Computed values

Within HSE06+D3, Pt3Li2B in #212 is found to have a unit cell volume (24 atoms) of 297.1 Å³.
VTaO5 in #1 was studied in PBEsol, where its unit-cell volume equals 90.12 Å³ and its number of formula units Z equals 1.
TiLi2Cs2Te4 in #21 was studied in LDA, where its unit-cell volume (18 atoms) equals 591.9 Å³.
Within r2SCAN+rVV10, CrGaS3 in #159 is found to have a unit cell volume of 1392 Å³, a number of formula units Z of 14 and a volume per atom of 19.88 Å³.
Ni5Pt3 in I-4m2 was studied in EAM (force field), where its cell volume (Z = 2) equals 192.3 Å³ and its volume per atom equals 12.02 Å³.
Within r2SCAN+SOC, antiperovskite SnBa3O is found to have a cell volume V (Z = 1) of 163.5 Å³.
Within PBE0, Zr7Mo(P2O7)8 in P-1 is found to have a unit cell volume (80 atoms) of 1195 Å³.
In5IrHf in #123 was studied in r2SCAN+rVV10, where its conventional cell volume equals 149.8 Å³, its number of atoms in the cell equals 7 and its volume per atom equals 21.40 Å³.
Pt3Gd in #221 was studied in r2SCAN, where its unit-cell volume (4 atoms) equals 69.95 Å³.
copper thiophosphate in #6 was studied in PET-OMAD-S (machine-learned potential), where its unit cell volume (Z = 1) equals 136.3 Å³.
Within PBEsol, InZnRbAs2 in #12 is found to have a cell volume V (20 atoms) of 569.6 Å³.
GaHo3Te2 in #71 was studied in r2SCAN+rVV10, where its volume of the unit cell (12 atoms) equals 327.1 Å³.